Simulation summary

Within r2SCAN, Tb5Tl3 [I4/mcm] is found to have a unit cell volume (32 atoms) of 913.3 Å³ and a volume per atom of 28.54 Å³.